| formula | space group | method | result |
|---|---|---|---|
| kermesite (Sb2OS2) | P-1 | r2SCAN+rVV10 | percent expansion of the a axis for 1% volume expansion 0.36; Δb/b (%) per 1% ΔV/V 0.17; percent change in lattice parameter c per 1% change in volume 0.52 |
| ZrPdSi | Pnma | r2SCAN meta-GGA | percent expansion of the a axis for 1% volume expansion 0.36; Δb/b (%) per 1% ΔV/V 0.33; percent change in lattice parameter c per 1% change in volume 0.30 |
| rhombohedral Li5Sn2 | R-3m | r2SCAN meta-GGA | percent expansion of the a axis for 1% volume expansion 0.35; percent change in lattice parameter c per 1% change in volume 0.29 |
| trigonal S | P3221 | r2SCAN+rVV10 | percent expansion of the a axis for 1% volume expansion 0.48; percent change in lattice parameter c per 1% change in volume 0.05 |
| rhombohedral Bi3ScO6 | R-3 | r2SCAN meta-GGA | percent expansion of the a axis for 1% volume expansion 0.35; percent change in lattice parameter c per 1% change in volume 0.30 |
| orthorhombic Cu2CdSnSe2S2 | Fmm2 | r2SCAN meta-GGA | percent expansion of the a axis for 1% volume expansion 0.30; Δb/b (%) per 1% ΔV/V 0.35; percent change in lattice parameter c per 1% change in volume 0.35 |
| rhombohedral CdGaSbSe | R3m | r2SCAN+rVV10 | percent expansion of the a axis for 1% volume expansion 0.35; percent change in lattice parameter c per 1% change in volume 0.30 |
| orthorhombic MnAl2TeO8 | Cmmm | r2SCAN+U | percent expansion of the a axis for 1% volume expansion 0.29; Δb/b (%) per 1% ΔV/V 0.52; percent change in lattice parameter c per 1% change in volume 0.19 |
| La2Cu2O5 | Pbam | r2SCAN meta-GGA | percent expansion of the a axis for 1% volume expansion 0.42; Δb/b (%) per 1% ΔV/V 0.33; percent change in lattice parameter c per 1% change in volume 0.25 |
| PbMgF6 | R-3 | r2SCAN meta-GGA | percent expansion of the a axis for 1% volume expansion 0.54; percent change in lattice parameter c per 1% change in volume -0.07 |
| MgZnSeS | R3m | r2SCAN meta-GGA | percent expansion of the a axis for 1% volume expansion 0.33; percent change in lattice parameter c per 1% change in volume 0.34 |
| LaCrAsO | P4/nmm | r2SCAN meta-GGA | percent expansion of the a axis for 1% volume expansion 0.25; percent change in lattice parameter c per 1% change in volume 0.49 |
| monoclinic RuP3O9 | C2/c | r2SCAN meta-GGA | percent expansion of the a axis for 1% volume expansion 0.37; Δb/b (%) per 1% ΔV/V 0.14; percent change in lattice parameter c per 1% change in volume 0.48 |
| orthorhombic LaCoAl4 | Pmma | r2SCAN meta-GGA | percent expansion of the a axis for 1% volume expansion 0.34; Δb/b (%) per 1% ΔV/V 0.23; percent change in lattice parameter c per 1% change in volume 0.43 |
| hexagonal ordered W0.25Mo0.75S2 | P-6m2 | r2SCAN+rVV10 | percent expansion of the a axis for 1% volume expansion 0.10; percent change in lattice parameter c per 1% change in volume 0.80 |
| baddeleyite-type TaON | - | r2SCAN meta-GGA | percent expansion of the a axis for 1% volume expansion 0.39; Δb/b (%) per 1% ΔV/V 0.26; percent change in lattice parameter c per 1% change in volume 0.36 |
| orthorhombic Mg3FeSi2O8 | Pmc21 | r2SCAN+U | percent expansion of the a axis for 1% volume expansion 0.31; Δb/b (%) per 1% ΔV/V 0.23; percent change in lattice parameter c per 1% change in volume 0.47 |
| orthorhombic LaY2TaO7 | Cmcm | r2SCAN meta-GGA | percent expansion of the a axis for 1% volume expansion 0.37; Δb/b (%) per 1% ΔV/V 0.35; percent change in lattice parameter c per 1% change in volume 0.28 |
| hexagonal Nb3AlC2 | P63/mmc | r2SCAN meta-GGA | percent expansion of the a axis for 1% volume expansion 0.32; percent change in lattice parameter c per 1% change in volume 0.36 |
| orthorhombic NbCoB2 | Pnma | r2SCAN meta-GGA | percent expansion of the a axis for 1% volume expansion 0.36; Δb/b (%) per 1% ΔV/V 0.31; percent change in lattice parameter c per 1% change in volume 0.33 |
| tetragonal PtSe | P42/mmc | r2SCAN meta-GGA | percent expansion of the a axis for 1% volume expansion 0.48; percent change in lattice parameter c per 1% change in volume 0.03 |
| tetragonal LaCu2Si2 | I4/mmm | r2SCAN meta-GGA | percent expansion of the a axis for 1% volume expansion 0.33; percent change in lattice parameter c per 1% change in volume 0.33 |
| Ba2PdO3 | Immm | r2SCAN meta-GGA | percent expansion of the a axis for 1% volume expansion 0.47; Δb/b (%) per 1% ΔV/V 0.24; percent change in lattice parameter c per 1% change in volume 0.28 |
| CaTiIrO6 | P-31c | r2SCAN meta-GGA | percent expansion of the a axis for 1% volume expansion 0.15; percent change in lattice parameter c per 1% change in volume 0.70 |